Simulation summary

Compound, Space group, Functional, Result, experiment
triclinic KCu2OsBr8 (potassium copper osmium bromide), "P-1, #2", r2SCAN+U+rVV10, hull distance 45 meV per atom; volumetric mass density 4.74 g/cm^3; DFT+SOC formation energy -0.595 eV atom⁻¹, -
orthorhombic BaLaFeO4 (barium lanthanum iron oxide), "Pnma, #62", r2SCAN+U, hull distance 2 meV per atom; volumetric mass density 6.26 g/cm^3, -
orthorhombic MnAsO4, "Cmmm, #65", r2SCAN+U, hull distance 23 meV per atom; volumetric mass density 5.31 g/cm^3, -
triclinic C16H20CoN14, "P-1, #2", r2SCAN+rVV10, hull distance 207 meV per atom; cohesive energy per atom 4.75 eV atom⁻¹; volumetric mass density 1.73 g/cm^3, -
tetragonal Rb2AuF5 (rubidium gold fluoride), "P4/mmm, #123", r2SCAN meta-GGA, hull distance 86 meV per atom; cohesive energy per atom 3.26 eV atom⁻¹; volumetric mass density 4.69 g/cm^3; DFT+SOC formation energy -2.111 eV atom⁻¹, -
WSF4, Pca21, r2SCAN+U+rVV10, hull distance 45 meV per atom; volumetric mass density 4.68 g/cm^3, -
Ca2RuP4, P21/c, r2SCAN meta-GGA, hull distance 67 meV per atom; cohesive energy per atom 4.39 eV atom⁻¹; volumetric mass density 3.75 g/cm^3, -
orthorhombic FrAgF5 (francium silver fluoride), "Immm, #71", r2SCAN meta-GGA, hull distance 1 meV per atom; volumetric mass density 5.44 g/cm^3; DFT+SOC formation energy -1.679 eV atom⁻¹, -
monoclinic BaCuCrF7 (barium copper chromium fluoride), "Cc, #9", r2SCAN+U, hull distance 10 meV per atom; volumetric mass density 4.93 g/cm^3, -
SrMnOSe, P21/m, r2SCAN meta-GGA, hull distance 70 meV per atom; cohesive energy per atom 4.67 eV atom⁻¹; volumetric mass density 4.42 g/cm^3, -
cubic Rb2MgSnF6 (rubidium magnesium tin fluoride), "Fm-3m, #225", r2SCAN meta-GGA, hull distance 78 meV per atom; cohesive energy per atom 4.22 eV atom⁻¹; volumetric mass density 4.29 g/cm^3; DFT+SOC formation energy -3.040 eV atom⁻¹, -
orthorhombic NaCu2TaS4 (sodium copper tantalum sulfide), "Ama2, #40", r2SCAN meta-GGA, hull distance 28 meV per atom; cohesive energy per atom 4.48 eV atom⁻¹; volumetric mass density 3.96 g/cm^3; DFT+SOC formation energy -0.902 eV atom⁻¹, -
triclinic C8H8Cl2CuNO2, "P-1, #2", r2SCAN+rVV10, hull distance 184 meV per atom; cohesive energy per atom 4.79 eV atom⁻¹; volumetric mass density 1.98 g/cm^3, -
rhombohedral Cs4Y3ScTe8 (cesium yttrium scandium telluride), "R-3m, #166", r2SCAN+rVV10, hull distance 7 meV per atom; cohesive energy per atom 4.14 eV atom⁻¹; volumetric mass density 5.08 g/cm^3; DFT+SOC formation energy -1.612 eV atom⁻¹, -
tetragonal Rb2OsBr6 (rubidium osmium bromide), "I4/mmm, #139", r2SCAN+rVV10, hull distance 0.0 meV per atom; cohesive energy per atom 3.22 eV atom⁻¹; volumetric mass density 5.03 g/cm^3; DFT+SOC formation energy -1.086 eV atom⁻¹, -
orthorhombic BaCaAl4O8 (barium calcium aluminum oxide), "Imm2, #44", r2SCAN meta-GGA, hull distance 0.0 meV per atom; cohesive energy per atom 6.28 eV atom⁻¹; volumetric mass density 3.73 g/cm^3, -
hexagonal Sr3InN3 (strontium indium nitride), "P6_3/m, #176", r2SCAN meta-GGA, hull distance 71 meV per atom; cohesive energy per atom 3.77 eV atom⁻¹; volumetric mass density 4.87 g/cm^3, -
tetragonal SrV2F12 (strontium vanadium fluoride), "P-4m2, #115", r2SCAN+rVV10, hull distance 55 meV per atom; cohesive energy per atom 4.71 eV atom⁻¹; volumetric mass density 3.16 g/cm^3, -
monoclinic SrCeBr6 (strontium cerium bromide), "C2/c, #15", r2SCAN+rVV10, hull distance 42 meV per atom; cohesive energy per atom 3.86 eV atom⁻¹; volumetric mass density 3.91 g/cm^3, -
CsLi2SeBr, I4mm, r2SCAN+rVV10, hull distance 63 meV per atom; cohesive energy per atom 3.25 eV atom⁻¹; volumetric mass density 3.80 g/cm^3, -
Cs2SrPbSb2, Ibam, r2SCAN+rVV10, hull distance 42 meV per atom; cohesive energy per atom 2.74 eV atom⁻¹; volumetric mass density 4.98 g/cm^3; DFT+SOC formation energy -0.694 eV atom⁻¹, -
tetragonal Rb2NaZrOF5, "I4mm, #107", r2SCAN meta-GGA, hull distance 11 meV per atom; cohesive energy per atom 4.92 eV atom⁻¹; volumetric mass density 3.99 g/cm^3, -
Ba4Ti11O26, P1, r2SCAN meta-GGA, hull distance 35 meV per atom; cohesive energy per atom 6.61 eV atom⁻¹; volumetric mass density 4.61 g/cm^3, -
Cs3SnTe3, C2/c, r2SCAN+rVV10, hull distance 0.0 meV per atom; cohesive energy per atom 2.97 eV atom⁻¹; volumetric mass density 4.67 g/cm^3; DFT+SOC formation energy -1.069 eV atom⁻¹, "Cs3SnTe3 (monoclinic): density 4.695 g/cm³ (single crystal, 223 K, calculated from lattice parameters, X-ray)"